Calculated properties

At the r2SCAN+rVV10 level, Yb2PI (space group R-3m) shows an occupied I 5p band centre relative to EF of -5.57 eV.